Computed values

1. RbClF₄ (space group I4/mcm): r2SCAN shifted to the HSE06 gap ordinary refractive index at 589 nm 1.55, refractive index along the c axis at 589 nm 1.73
2. TlCuCoCl₅ (space group P1): r2SCAN+U+rVV10 shifted to the HSE06 gap n (λ = 589 nm, E at 40° to b) 2.06, refractive index at 589 nm in a direction 26° from the a axis 2.24, n at 589 nm along the indicatrix axis 3° from the crystallographic c axis 2.88
3. Ca3Ce2ZrN6 (space group C2/m): r2SCAN shifted to the HSE06 gap refractive index n for 589 nm light polarised normal to (001) 2.94, RI at 589 nm (along a) 3.44, index of refraction along b at a wavelength of 589 nm 3.46
4. CHKN₄O (space group P2₁/c): r2SCAN+rVV10 shifted to the HSE06 gap n at 589 nm along the indicatrix axis 38° from the crystallographic c axis 1.46, index of refraction along b at a wavelength of 589 nm 1.78, refractive index at 589 nm in a direction 51° from the a axis 1.79
5. NdYI₆ (space group C2): r2SCAN+rVV10 shifted to the HSE06 gap refractive index n for 589 nm light polarised normal to (001) 2.15, RI at 589 nm (along a) 2.19, index of refraction along b at a wavelength of 589 nm 2.19
6. C₁₆H₂₂Cl₆F₂N₂Sn (space group P-1): r2SCAN+rVV10 shifted to the HSE06 gap n (λ = 589 nm, E at 48° to b) 1.64, refractive index at 589 nm in a direction 37° from the a axis 1.81, n at 589 nm along the indicatrix axis 38° from the crystallographic c axis 1.83
7. S2Br2 (space group Aea2): r2SCAN+rVV10 shifted to the HSE06 gap RI at 589 nm (along a) 2.90, index of refraction along b at a wavelength of 589 nm 2.08, refractive index along the c axis at 589 nm 2.35
8. KTeS₃ (space group P-1): r2SCAN+rVV10 shifted to the HSE06 gap refractive index at 589 nm nearly normal to the ac plane 2.34, refractive index at 589 nm in a direction 29° from the a axis 2.83, n at 589 nm along the indicatrix axis 47° from the crystallographic c axis 3.24
9. AgP₁₅ (space group P-1): r2SCAN+rVV10 shifted to the HSE06 gap refractive index at 589 nm in a direction 45° from the a axis 3.43, n at 589 nm along the indicatrix axis 35° from the crystallographic c axis 3.89, n (λ = 589 nm, E at 43° to b) 4.20
10. Rb₂CdThSe₄ (space group P2/m): r2SCAN+rVV10 shifted to the HSE06 gap refractive index at 589 nm nearly normal to the ab plane 2.40, refractive index at 589 nm in a direction 5° from the a axis 2.60, index of refraction along b at a wavelength of 589 nm 2.62
11. BaHgMnBr₄ (space group P2₁/m): r2SCAN+U+rVV10 shifted to the HSE06 gap index of refraction along b at a wavelength of 589 nm 1.97, refractive index (589 nm, nearly ⊥ bc plane) 2.00, n at 589 nm along the indicatrix axis 5° from the crystallographic c axis 2.11
12. In3O2F5 (space group Pnma): r2SCAN shifted to the HSE06 gap RI at 589 nm (along a) 1.81, index of refraction along b at a wavelength of 589 nm 1.78, refractive index along the c axis at 589 nm 1.76
13. Ba₂LaPaAs₄ (space group P2/m): r2SCAN+rVV10 shifted to the HSE06 gap refractive index at 589 nm in a direction 12° from the a axis 3.23, n at 589 nm along the indicatrix axis 31° from the crystallographic c axis 3.26, index of refraction along b at a wavelength of 589 nm 3.54
14. TlBaPuCl6 (space group P-31c): r2SCAN+rVV10 shifted to the HSE06 gap ordinary refractive index at 589 nm 1.72, refractive index along the c axis at 589 nm 1.67
15. BaInCl₃ (space group P2₁/m): r2SCAN+rVV10 shifted to the HSE06 gap n at 589 nm along the indicatrix axis 3° from the crystallographic c axis 1.95, index of refraction along b at a wavelength of 589 nm 1.97, refractive index (589 nm, nearly ⊥ bc plane) 1.99
16. Se₂S (space group P1): r2SCAN+rVV10 shifted to the HSE06 gap n at 589 nm along the indicatrix axis 40° from the crystallographic c axis 2.45, refractive index at 589 nm nearly normal to the ac plane 2.75, refractive index at 589 nm in a direction 41° from the a axis 3.44
17. Na₂SrUBr₈ (space group P2/m): r2SCAN+U shifted to the HSE06 gap refractive index at 589 nm in a direction 36° from the a axis 1.76, index of refraction along b at a wavelength of 589 nm 1.79, n at 589 nm along the indicatrix axis 38° from the crystallographic c axis 1.81
18. AgSeF₅ (space group Pnma): r2SCAN+rVV10 shifted to the HSE06 gap RI at 589 nm (along a) 1.67, index of refraction along b at a wavelength of 589 nm 1.74, refractive index along the c axis at 589 nm 1.67
19. C₁₄H₁₅BrO₃ (space group P2₁): r2SCAN+rVV10 shifted to the HSE06 gap n at 589 nm along the indicatrix axis 42° from the crystallographic c axis 1.59, index of refraction along b at a wavelength of 589 nm 1.76, refractive index at 589 nm in a direction 16° from the a axis 1.87
20. CoP₄O₁₂ (space group P-1): r2SCAN+U shifted to the HSE06 gap n at 589 nm along the indicatrix axis 55° from the crystallographic c axis 1.72, refractive index at 589 nm in a direction 3° from the a axis 1.75, n at 589 nm along the indicatrix axis 35° from the crystallographic c axis 2.21
21. Cs3K2AuAs2 (space group R-3m): r2SCAN+rVV10 shifted to the HSE06 gap ordinary refractive index at 589 nm 2.88, refractive index along the c axis at 589 nm 3.63
22. RbK₂PbF₈ (space group P2/m): r2SCAN shifted to the HSE06 gap refractive index along the c axis at 589 nm 1.40, index of refraction along b at a wavelength of 589 nm 1.42, RI at 589 nm (along a) 1.52
23. Cs₂SrV₂O₇ (space group C2/c): r2SCAN shifted to the HSE06 gap n at 589 nm along the indicatrix axis 8° from the crystallographic c axis 1.79, index of refraction along b at a wavelength of 589 nm 1.88, refractive index (589 nm, nearly ⊥ bc plane) 1.88
24. C26H22O10 (space group P-1): r2SCAN+rVV10 shifted to the HSE06 gap n (λ = 589 nm, E at 53° to b) 1.66, n at 589 nm along the indicatrix axis 40° from the crystallographic c axis 1.77, n (λ = 589 nm, E at 37° to b) 1.89
25. InSb (space group P4₂/mnm): r2SCAN+rVV10 shifted to the HSE06 gap ordinary refractive index at 589 nm 4.24, refractive index along the c axis at 589 nm 4.18 [expt.: InSb (F-43m): refractive index 3.96 (298 K); InSb (sphalerite, F-43m): refractive index 4.1]
26. CsRbCdGe (space group Amm2): r2SCAN shifted to the HSE06 gap RI at 589 nm (along a) 4.01, index of refraction along b at a wavelength of 589 nm 2.75, refractive index along the c axis at 589 nm 3.71
27. BiInV₂O₈ (space group P-3m1): r2SCAN shifted to the HSE06 gap with spin–orbit coupling ordinary refractive index at 589 nm 2.14, refractive index along the c axis at 589 nm 2.23
28. ordered Cs₁.₅Rb₀.₅ZnGe (space group Pm): r2SCAN shifted to the HSE06 gap n at 589 nm along the indicatrix axis 32° from the crystallographic c axis 3.05, index of refraction along b at a wavelength of 589 nm 4.15, refractive index at 589 nm in a direction 53° from the a axis 4.15
29. TlICl2 (space group P63/mmc): r2SCAN+rVV10 shifted to the HSE06 gap ordinary refractive index at 589 nm 1.75, refractive index along the c axis at 589 nm 2.35
30. ordered MgTe₀.₅S₀.₅ (space group P3m1): r2SCAN+rVV10 shifted to the HSE06 gap ordinary refractive index at 589 nm 2.25, refractive index along the c axis at 589 nm 2.30
31. YMnAlO₅ (space group Pbam): r2SCAN+U shifted to the HSE06 gap RI at 589 nm (along a) 2.11, index of refraction along b at a wavelength of 589 nm 2.24, refractive index along the c axis at 589 nm 2.19
32. Cs₂BO₃ (space group P6₃/mmc): r2SCAN shifted to the HSE06 gap ordinary refractive index at 589 nm 3.31, refractive index along the c axis at 589 nm 1.58